Computed values

Within PET-OMat-S (machine-learned potential), CuGa2Te4 (space group P-42m) is found to have a unit cell volume of 211.3 Å³ and a number of atoms in the cell of 7. Co₂Tl₂Si₂O₇ (space group Ama2, #40) was studied in PBE+U, where its volume of the conventional unit cell (52 atoms) equals 771.7 Å³. Within r²SCAN, SnSr₂GeO₆ (space group I4/m, #87) is found to have a cell volume V of 242.0 Å³ and a number of formula units Z of 2. Within PBE, In₂Ni₃Sb₂ (space group Cm, #8) is found to have a cell volume (Z = 2) of 257.9 Å³. Cd₃Mg₃SeS₅ (space group P31m, #157) was studied in LAK, where its volume of the unit cell (Z = 1) equals 302.7 Å³. Within r2SCAN+SOC, TiHfGe (space group I4/mmm, #139) is found to have a volume of the unit cell (Z = 4) of 211.2 Å³ and a volume per atom of 17.60 Å³. AlZnPS (space group Pmm2, #25) was studied in r²SCAN, where its volume of the conventional unit cell equals 79.92 Å³ and its number of atoms in the cell equals 4. Within r²SCAN, Pd₂MnBa₂ (space group P-3m1, #164) is found to have a unit-cell volume of 167.8 Å³ and a number of atoms in the cell of 5. Within r2SCAN+rVV10, SnIn₂SrCl₆ (space group R3, #146) is found to have a unit cell volume (hexagonal axes) of 874.5 Å³ and a number of atoms in the cell of 30. InGaSSe (space group R3m) was studied in PET-OMat-S+D3(BJ) (machine-learned potential), where its cell volume V (hexagonal axes, 12 atoms) equals 301.4 Å³ and its volume per atom equals 25.12 Å³. barium dioxide (BaO₂) (space group Immm, #71) was studied in PBEsol+D3(BJ), where its conventional cell volume (Z = 2) equals 104.1 Å³ and its volume per atom equals 17.34 Å³. Within r²SCAN, VLi₂F₆ (space group P4₂/mnm, #136) is found to have a unit-cell volume (18 atoms) of 185.9 Å³. Ge₂ZrTiO₆ (space group Amm2, #38) was studied in PBE, where its unit-cell volume equals 274.8 Å³, its number of formula units Z equals 2 and its volume per atom equals 13.74 Å³. Within optPBE-vdW, ordered AgInSe₀.₅Te₁.₅ (space group C2, #5) is found to have a unit cell volume of 542.5 Å³, a number of atoms in the cell of 16 and a volume per atom of 33.90 Å³. ZrZn₂F₈ (space group C2/m, #12) was studied in HSE06, where its conventional cell volume equals 287.3 Å³ and its number of atoms in the cell equals 22. WBaO₃ (space group Pm-3m, #221) was studied in PBEsol, where its unit-cell volume (Z = 1) equals 64.83 Å³. Pb₃NiCa (space group Pm-3m, #221) was studied in r²SCAN, where its conventional cell volume equals 138.9 Å³ and its number of formula units Z equals 1. Within r²SCAN, potassium lanthanum tetraphosphate (KLaP₄O₁₂) (space group P2₁, #4) is found to have a unit-cell volume (Z = 2) of 510.1 Å³. AlUSi (space group I-4m2, #119) was studied in r²SCAN, where its unit cell volume (12 atoms) equals 247.1 Å³. Ta2N2SeS (space group P4mm) was studied in PBEsol, where its cell volume equals 78.69 Å³ and its number of formula units Z equals 1. B20 cobalt monosilicide (space group P2₁3, #198) was studied in r²SCAN, where its volume of the unit cell equals 84.24 Å³, its number of atoms in the cell equals 8 and its volume per atom equals 10.53 Å³. AlGa3P2As2 (space group R3m) was studied in PET-OMAD-S (machine-learned potential), where its unit cell volume (hexagonal axes, 24 atoms) equals 514.7 Å³ and its volume per atom equals 21.44 Å³. BiSbSTe₂ (space group C2/m, #12) was studied in SevenNet-l3i5+D3(BJ) (machine-learned potential), where its unit-cell volume equals 614.8 Å³ and its number of formula units Z equals 4. L21 InZrPd₂ was studied in r²SCAN, where its conventional cell volume (Z = 4) equals 285.0 Å³ and its volume per atom equals 17.81 Å³.